Compound	Symmetry	Case	Functional	Result
Y$_2$Mn$_2$CSi$_2$	#12	ferromagnetic	DFT-PBEsol	lattice constant a 10.50 Å; lattice constant b 3.822 Å; lattice constant c 6.772 Å; density 5.536 g/cm³; mean distance to the nearest neighbour 2.158 Å; β of the conventional cell 128.3 °
Rb$_2$Tl$_2$CdBr$_6$	#12	-	hybrid DFT (HSE06)	theoretical least direct gap 3.78 eV; theoretical band gap with spin-orbit coupling 3.62 eV; theoretical least direct gap with spin-orbit coupling 3.62 eV